{"formula": "Pd4GeSi", "sg": "No. 187", "xc": "MACE-MPA-0 (machine-learned potential)", "volume of the conventional unit cell [Å³]": 89.22, "number of formula units Z": 1}
{"formula": "beta-Na2CuP2O7", "xc": "r2SCAN+U", "unit cell volume (Z = 4) [Å³]": 609.6}